Computed values

Compound, Space group, Theory, Result
palladium antimonide Pd4Sb, "I4/m, no. 87", DFT (r2SCAN), nearest neighbours (Pd–Sb) 2.72 Å
InNb3Te3, P21/m, r2SCAN+rVV10, nearest neighbours (Nb–Nb) 2.68 Å; nearest neighbours (Nb–Te) 2.81 Å; nearest neighbours (In–Te) 3.27 Å